Calculated properties

[r²SCAN+U] Tl2ZnNp3O12 in No. 2: energy above hull = 99 meV/atom, density = 7.16 g/cm³